Calculated properties

Calculations on a neutral Co vacancy in Sr2CoWO6 (P-1) (Co-rich) with r2SCAN+U yield a formation energy of 3.75 eV.